We ran HSEsol on Ba8Bi16O47S (No. 8) and found that its unit cell volume is 2448 Å³ and its number of formula units Z is 2.
When CdZn5S6 (No. 146) is calculated with PET-OMAD-S (machine-learned potential), the unit cell volume (hexagonal axes) is 722.5 Å³ and the number of formula units Z is 3.
When RbAuSe (Cmcm) is calculated with DFT (PBEsol), the unit cell volume is 383.8 Å³ and the number of atoms in the cell is 12.
We ran r²SCAN+rVV10 on Ba2RuZnN (No. 123) and found that its volume of the conventional unit cell (Z = 1) is 123.9 Å³.
When In2NP (No. 26) is calculated with DFT (PBE), the volume of the conventional unit cell (8 atoms) is 166.1 Å³.
When Al2NP (P-4m2) is calculated with DFT (PBEsol), the unit cell volume (Z = 1) is 58.98 Å³.
When Ga2TeSe (No. 187) is calculated with DFT (LDA), the volume of the conventional unit cell is 207.6 Å³ and the number of formula units Z is 2.
We ran PBEsol+D3(BJ) on Sr2ZnO2I2 (No. 12) and found that its unit-cell volume is 319.2 Å³, its number of formula units Z is 2 and its volume per atom is 22.80 Å³.
When Cd2Zn3S3Te2 (Cm) is calculated with DFT (PBEsol), the cell volume is 488.7 Å³, the number of atoms in the cell is 20 and the volume per atom is 24.43 Å³.
When ScZrRh2 (No. 225) is calculated with DFT (PBEsol), the conventional cell volume (16 atoms) is 267.9 Å³.
We ran DFT (r2SCAN) on Ra2BaIrO6 (No. 12) and found that its volume of the conventional unit cell (Z = 2) is 347.4 Å³.
We ran DFT (PBEsol) on chalcopyrite cadmium silicon arsenide and found that its unit-cell volume is 380.2 Å³ and its number of atoms in the cell is 16.
We ran DFT (r2SCAN) on Ni5O6 (No. 12) and found that its volume of the conventional unit cell is 208.3 Å³, its number of formula units Z is 2 and its volume per atom is 9.470 Å³.
When Co3In2P4 (P-4m2) is calculated with r²SCAN+rVV10, the volume of the unit cell is 161.3 Å³ and the number of formula units Z is 1.
We ran DFT (r2SCAN) on sodium sulfate (Na2SO4) (No. 227) and found that its volume of the unit cell is 626.1 Å³ and its number of atoms in the cell is 56.
We ran WC on Ga4As3Bi (P-43m) and found that its cell volume V (Z = 1) is 203.1 Å³.
When barium disilicide (BaSi2) (No. 191) is calculated with DFT (PBEsol), the unit cell volume is 72.40 Å³ and the number of atoms in the cell is 3.
When CaPdBi (No. 216) is calculated with DFT (r2SCAN), the unit cell volume is 307.8 Å³ and the number of formula units Z is 4.
We ran DFT (PBE) on hexavanadium tridecaoxide (V6O13) (No. 12) and found that its volume of the conventional unit cell (Z = 2) is 442.3 Å³ and its volume per atom is 11.64 Å³.
When SrAg2Te2 (No. 15) is calculated with r²SCAN+D3(BJ)-ATM, the conventional cell volume (Z = 4) is 610.4 Å³ and the volume per atom is 30.52 Å³.
When lanthanum oxybromide (LaOBr) (No. 129) is calculated with r²SCAN+D3(BJ)-ATM, the conventional cell volume (Z = 2) is 128.3 Å³.
When NbNi2In (No. 123) is calculated with DFT (PBEsol), the conventional cell volume is 59.12 Å³, the number of atoms in the cell is 4 and the volume per atom is 14.78 Å³.
When Sr2Pd4SnGe3 (No. 115) is calculated with PET-OMAD-S (machine-learned potential), the cell volume is 201.0 Å³, the number of atoms in the cell is 10 and the volume per atom is 20.10 Å³.
When SnAsBr (No. 11) is calculated with r²SCAN+rVV10, the unit cell volume (6 atoms) is 165.2 Å³.
We ran PET-OMat-S (machine-learned potential) on TiTcPdAl (No. 216) and found that its conventional cell volume is 234.4 Å³ and its number of formula units Z is 4.
When Ge32PSe31 (Pm-3m) is calculated with DFT (r2SCAN), the cell volume V (64 atoms) is 1405 Å³.
When Rb2MgWO2(PO4)2 (No. 1) is calculated with DFT (r2SCAN), the cell volume V (64 atoms) is 931.2 Å³ and the volume per atom is 14.55 Å³.
When SnMo2Se5 (P1) is calculated with r²SCAN+rVV10, the unit cell volume is 1092 Å³, the number of atoms in the cell is 48 and the volume per atom is 22.76 Å³.
When Ra4Bi2RhIrO10 (No. 5) is calculated with DFT (r2SCAN), the volume of the conventional unit cell is 1241 Å³ and the number of atoms in the cell is 72.
We ran r²SCAN+rVV10 on KCuFeSe2 (Cccm) and found that its volume of the conventional unit cell (20 atoms) is 429.8 Å³ and its volume per atom is 21.49 Å³.
We ran SOGGA on Pb4SSe3 (No. 65) and found that its cell volume V is 437.0 Å³, its number of atoms in the cell is 16 and its volume per atom is 27.31 Å³.
We ran DFT (PBEsol) on YInAl2N4 (No. 12) and found that its unit cell volume (Z = 2) is 173.4 Å³.